First-principles data

Cu₂PdSn₄ (R3̄m, No. 166); DFT (r2SCAN); electronic density of states N(EF) with SO coupling: 0.35 per eV per atom
AlAs₄Ga₆N₃ (R3m, No. 160); PET-OMat-S (machine-learned potential); bulk modulus K: 79 GPa
YMgAlGe2 (P3m1); DFT (r2SCAN); Y 4d partial density of states at the Fermi level per eV per Y atom: 0.25; Al 3p partial density of states at the Fermi level per eV per Al atom: 0.052; Ge 4s partial density of states at the Fermi level per eV per Ge atom: 0.011; Ge 4p partial density of states at the Fermi level per eV per Ge atom: 0.10
GeHf₂ (I4/mcm, No. 140); HSE03; N(E) within ~0.4 eV of EF: 0.329 states/eV per atom
Al₁₂Mg₁₆Mn (Cm, No. 8); DFT (r2SCAN); Mn 3d partial density of states at the Fermi level per eV per Mn atom: 0.69; Al 3p partial density of states at the Fermi level per eV per Al atom: 0.28
PdSeO₃ (palladium(II) selenite) (C2/m, No. 12), oxygen interstitial, in equilibrium with the phases into which the crystal would decompose; r2SCAN+rVV10 with HSE06 band edges (remark: further charges may be stable); formation energy with the Fermi level at midgap: 2.19 eV
KMnNpSe₃ (P2₁/m, No. 11); r2SCAN+rVV10; distance to the convex hull: 19 meV atom⁻¹; crystal binding energy relative to isolated atoms: 4.40 eV per atom; calculated density: 5.34 g/cc
Fe₃Si₄ (C2/m, No. 12), (010) facet, 3.6 Å film; DFT-PBEsol; net spin moment: 0.87 μB/atom
Ca3Pd4Zn2 (C2/m); DFT (r2SCAN); perceptual lightness L*: 78; CIELAB a*: 0.00; colour coordinate b*: 7; C*ab: 7
CuGe₂Se₄ (P4̄2m, No. 111); r2SCAN+rVV10; size of the Ge NMR quadrupolar coupling CQ: 3.93 MHz; Ge NQR frequency ν_NQR (highest line): 0.655 MHz; zz component of the Se electric-field-gradient tensor in its principal axis system: -31.9 ×10²¹ V/m²; Se quadrupolar asymmetry parameter ηQ: 0.82
N₃Ta₂Ti (P6₃/mmc, No. 194); DFT (r2SCAN); net spin moment: 0.00 μB/atom
La2NiBi4 (P-4m2); r2SCAN+rVV10; bulk modulus K: 63 GPa
GeMn₂Ni₅ (Pbam, No. 55); r2SCAN+SOC; spin magnetization μ₀M: 1.29 T
MgCdRh8Zn4Sn2 (I4/mmm); DFT-PBEsol; elastic stiffness constant C33: 249.1 GPa; elastic stiffness constant C44: 99.71 GPa; Poisson's ratio (Voigt–Reuss–Hill average): 0.313; aggregate compressional wave velocity VP: 5.216 km/s; S-wave velocity of the polycrystalline material: 2.723 km/s; θD^el: 372.4 K
CdHg₂Ti (P4/mmm, No. 123); DFT (r2SCAN); formation enthalpy: 0.00 eV per atom
P₆Rh₇Sr₂ (P4̄2₁m, No. 113); DFT (r2SCAN); unscreened free-electron (Drude) plasma energy: 2.32 eV; smallest principal Drude plasma energy ħω_p: 1.65 eV; lowest plasmon excitation energy: 17.79 eV; solar absorptance of an opaque sample: 49 %; luminous transmittance of a 10 nm thick film: 23 %; hyperbolic window width: 0.00 eV